Computed values

Crystal & Space group & Functional & Result \\
\hline
InTaHf2 & P4/mmm & DFT (r2SCAN) & unit-cell volume 83.37 Å³; number of atoms in the cell 4; volume per atom 20.84 Å³ \\
1T-palladium diselenide & P-3m1 & r2SCAN+rVV10 & conventional cell volume (Z = 1) 59.71 Å³ \\
rock-salt calcium selenide & - & DFT (r2SCAN) & unit cell volume (8 atoms) 209.9 Å³; volume per atom 26.24 Å³ \\
CsTe2O6 & R-3m & DFT (PBEsol) & volume of the conventional unit cell (hexagonal axes, Z = 6) 855.9 Å³ \\